Calculated properties

| Compound | Space group | System | Method | Remark | Result | measured |
|---|---|---|---|---|---|---|
| LaAuSi | P6̄m2 | - | HSE | - | electronic density of states near the Fermi level (within about 0.2 eV) 0.454 states/eV per atom; mean Fermi velocity ⟨vF⟩ 4.018 10⁵ m/s | - |
| RbTlAgCl₆ | C2 | - | r2SCAN+rVV10 | - | principal component of the electric field gradient at the rubidium site -1.86 ×10²¹ V/m²; asymmetry parameter η of the Rb EFG tensor 0.29; magnitude of the Rb quadrupole coupling constant 6.00 MHz; highest nuclear quadrupole resonance frequency of rubidium 3.04 MHz; principal component of the electric field gradient at the thallium site -13.1 ×10²¹ V/m²; asymmetry parameter η of the Tl EFG tensor 0.93 | - |
| Zr₃NiIr₂InGa₂ | Amm2 | - | r²SCAN | - | mean Zr Bader volume 13.5 Å^3; mean Ni Bader volume 15.4 Å^3; mean Ir Bader volume 24.0 Å^3; mean In Bader volume 19.3 Å^3; mean Ga Bader volume 16.0 Å^3 | - |
| YFe₂Ga₂B | P4/mmm | - | r²SCAN | - | 400–700 nm absorption cross section per volume of a sphere in water in the small-particle limit 15 μm²/μm³; 700–1350 nm absorption cross section per volume of a sphere in water in the small-particle limit 7.0 μm²/μm³ | - |
| sulvanite-type Cu₃TaTe₄ | - | - | r²SCAN | - | hole Fröhlich polaron binding energy 1 meV; large-polaron binding energy for electrons 2 meV | - |
| BaAlF₅ | P2₁2₁2₁ | neutral Ba vacancy (V_{Ba}), Ba-rich | r²SCAN | - | formation energy without structural relaxation 16.01 eV; change in total magnetization 2 μB | - |
| ZrGe₂O₆(1 0 1) | P4₂/mnm | - | r²SCAN | - | valence band maximum below the vacuum level 7.8 eV | - |
| AgTlGeF6 | P312 | - | GGA-PBEsol | - | lowest zone-center optical phonon frequency (negative if imaginary) 15.47 1/cm; average high-frequency dielectric constant 2.485; zero-frequency electronic refractive index (directional average) 1.576; ne − no -0.032 | - |
| ilmenite-type ZnSnO3 | R-3 | Sn vacancy | r2SCAN with HSE06 band edges | further charges may be stable | (+1/0) level relative to the valence band maximum 1.77 eV; (+1/0) level's depth below the conduction band minimum 1.59 eV; (0/-2) level relative to the valence band maximum 2.18 eV; (0/-2) level's depth below the conduction band minimum 1.17 eV; (-2/-3) level relative to the valence band maximum 2.40 eV; (-2/-3) level's depth below the conduction band minimum 0.96 eV | - |
| Ca₂LaGa₃ | Cmmm | - | r²SCAN | - | resistivity–mean free path product along the worst axis 23.0 ×10⁻¹⁶ Ω m² | - |
| CeCu₂Zn₃ | P6/mmm | - | r²SCAN | - | width of the hyperbolic frequency range 0.00 eV; average interband contribution to Im(ε) in the 800–2500 nm range 43 | - |
| Cu₂AgZn | Pmmn | - | r²SCAN | - | heat of formation 0.0 eV atom⁻¹ | - |
| Au | R3̄m | - | r²SCAN | - | electronic density of states near the Fermi level (within about 0.2 eV) 0.286 states/eV per atom; direction-averaged Drude plasma frequency 8.982 eV; in-plane Drude plasma frequency 9.017 eV; c-axis Drude plasma frequency 8.911 eV; direction-averaged ρλ 8.536 10⁻¹⁶ Ω m²; ρλ figure of merit for basal-plane transport 8.314 10⁻¹⁶ Ω m² | Au (Fm-3m): plasma energy 8.7 eV, plasma energy 8.6 eV (Drude model) |
| Ag2MgNpS4 | P2/m | - | r²SCAN | - | atomic volume 20 Å^3/atom | - |
| Y₄RuIn | F4̄3m | - | r²SCAN | - | total magnetic moment per atom 0.0 μ_B/atom | - |
| ordered Cd₀.₅Zn₀.₅S | P4̄m2 | - | HSE | - | atomic volume 23 Å^3/atom | - |
| Li₂Al₂SeS₃ | P1 | P1 order with 58% unlike pairs | SG4 | - | effective mass of electrons 0.30 m_0 | - |
| La₂Au₄Zn₃In | P4̄m2 | - | r²SCAN | - | La-5d N(EF) per eV per La atom 1.43; La-4f N(EF) per eV per La atom 0.14; Au-5d N(EF) per eV per Au atom 0.081; Zn-3d N(EF) per eV per Zn atom 0.011; In-5s N(EF) per eV per In atom 0.035; In-5p N(EF) per eV per In atom 0.83 | - |
| L11 NiCu(101̄4) | - | - | r²SCAN | - | surface energy σ 2.2 J m⁻² | - |
| AsHS₂ | Pna2₁ | - | r2SCAN+rVV10 | - | heat of formation -0.2 eV atom⁻¹ | - |
| SnS₂ | Pnnm | - | optB88-vdW | - | lowest zone-center optical phonon frequency (negative if imaginary) -96.38 1/cm | - |
| K₂AuAs | Cmcm | - | r2SCAN+rVV10 | - | energy above hull (E_hull) 0.0 meV atom⁻¹; cohesive energy Ec 2.78 eV atom⁻¹; ρ 5.08 g/cm^3; formation energy with SOC -0.599 eV atom⁻¹ | - |
| ordered ZnTe₀.₂₅Se₀.₇₅ | P4̄3m | N-on-Te substitution (N_{Te}), in the growth that favours it most | r2SCAN+rVV10 with HSE06 band edges | - | formation energy for EF in the middle of the band gap 1.36 eV | - |
| RbAlVF6 | Imma | - | r2SCAN+U | - | electron effective mass me* along the a direction 0.54 m_0; electron effective mass along the c axis 0.56 m_0; electron effective mass along b 0.56 m_0 | - |
| hexagonal WC | P-6m2 | - | r2SCAN + SOC | The undoped crystal's own electrons and holes change the coefficient by 10 μV/K or more up to 10²¹ per cm³ at 300 K, up to 10²¹ at 600 K and up to 10²¹ at 900 K, and the second set's often at heavier doping and lower temperature too. Those values hang on the overlap, and on giving electrons and holes the same relaxation time. r2SCAN can close a real gap. HSE06 gives these bands no gap | intrinsic electron or hole concentration at 300 K 1.5e+21 per cm³; intrinsic electron or hole concentration at 600 K 1.5e+21 per cm³; intrinsic electron or hole concentration at 900 K 1.6e+21 per cm³ | - |
| NbVFe | Imma | - | r²SCAN | - | average interband contribution to Im(ε) in the 800–2500 nm range 43 | - |
| Sn2SSe3 | Pmn21 | sheet, 1 layer | rev-vdW-DF2 | doubtful | valence band maximum below the vacuum level 6.2 eV | - |
| melt-quenched amorphous Se₇₀Ge₂₁As₉ | - | - | r2SCAN+rVV10 | a learned potential made the glass; its conductivities tend to be high | Cahill minimum lattice thermal conductivity at 300 K 0.24 W/mK; high-temperature minimum thermal conductivity (Cahill model) 0.24 W/mK; longitudinal elastic wave speed 2.07 km s⁻¹; S-wave velocity 1.11 km s⁻¹ | - |
| Al₂Pd₃Zn | P4/mmm | - | r²SCAN | - | lowest zone-center optical phonon frequency (negative if imaginary) 90.63 1/cm | - |
| Ba₂GaSnAs | P2₁/m | conduction-band electrons | r2SCAN + SOC | The undoped crystal's own electrons and holes change the coefficient by 10 μV/K or more up to 10¹⁹ per cm³ at 300 K, up to 10²⁰ at 600 K and up to 10²⁰ at 900 K, and the second set's often at heavier doping and lower temperature too. Those values, of which some even have their sign reversed, hang on the gap, and on giving electrons and holes the same relaxation time. r2SCAN usually makes a gap too narrow. HSE06 gives these bands a gap of 0.22 eV | S (300 K, doping 1e+19 cm⁻³) -78 μV K⁻¹; S (300 K, doping 1e+20 cm⁻³) -159 μV K⁻¹; S (300 K, doping 1e+21 cm⁻³) -38 μV K⁻¹ | - |
| NdNiC2 | Amm2 | - | r²SCAN | - | elastic stiffness constant C44 126 GPa; elastic stiffness constant C55 93.1 GPa; elastic stiffness constant C66 78.9 GPa | - |
| CsYO₂ | R3̄m | - | GGA-PBEsol | - | heat of formation -2.8 eV atom⁻¹ | - |